Simulation summary

Task: estimate the r2SCAN+D3(BJ) result for Ga4TeSe2S [P3m1].
Answer: unit cell volume 201.3 Å³ and number of formula units Z 1

Q: What does r2SCAN+U+rVV10 give for MnSnBr4 [No. 12]?
A: The unit cell volume (12 atoms) is 365.6 Å³.

Task: estimate the DFT-r2SCAN result for K2NbH6 [No. 189].
Answer: unit cell volume (9 atoms) 108.8 Å³

Task: estimate the DFT-HSE06 result for Cs2AgGaCl6 [No. 225].
Answer: unit cell volume (Z = 4) 1114 Å³

Task: estimate the DFT-r2SCAN result for Ti5Ru6Ga [No. 71].
Answer: unit cell volume (Z = 2) 341.8 Å³

Task: estimate the DFT-r2SCAN result for Ta4Os2NiPdSn4 [No. 82].
Answer: unit cell volume (Z = 2) 465.9 Å³

Task: estimate the DFT-r2SCAN result for Ir2MnAl [No. 123].
Answer: unit cell volume 54.92 Å³ and number of formula units Z 1

Task: estimate the BEEF-vdW result for Tl2O3 [Ia-3].
Answer: unit cell volume (Z = 16) 1273 Å³ and volume per atom 15.91 Å³